Computed values

Calculations on a neutral W vacancy (site 2 of 2) in Ta3W2N5 (space group Amm2) (50-atom cell, from the pure elements) with r2SCAN-L (remark: doubtful: it includes the strain energy of another functional's geometry) yield a formation energy of -2.35 eV.

With HSE06 hybrid DFT, we obtain for a neutral Ge vacancy in Sr2ZnGeN (space group P-1) (30-atom cell, from the pure elements) (remark: doubtful: it includes the strain energy of another functional's geometry) a formation energy of -0.23 eV.